1. Sr3Ni7N4 (Immm): r²SCAN, from the Fermi surface average plasma frequency 1.40 eV
2. HfGe (Pnma): r²SCAN, from the Fermi surface average plasma frequency 2.56 eV
3. BaGa2Al2 (I4/mmm): r²SCAN, from the Fermi surface average plasma frequency 3.71 eV
4. Au4Cd3Zn (P-3m1): r²SCAN, from the Fermi surface average plasma frequency 7.17 eV
5. B2 WMo: r²SCAN, from the Fermi surface average plasma frequency 7.28 eV